{"formula": "rhombohedral Co2 Fe15 La2", "sg": "R-3m, rhombohedral", "xc": "DFT (PBE)", "conventional cell volume (hexagonal axes) [Å³]": 800.9, "number of formula units Z": 3}